Computed values

| compound | space group | functional | unit-cell volume (hexagonal axes) [Å³] | number of atoms in the cell |
|---|---|---|---|---|
| Y2Co12Ni5 | R3m | PBEsol | 689.7 | 57 |